Formula & Space group & Method & Magnetic moment [μB per formula unit] \\
\hline
Ba2RhIn intermetallic & Cm, No. 8 & r2SCAN+rVV10 & 0.45 \\
ThOSe & P4/nmm & r2SCAN+rVV10 & 0.00 \\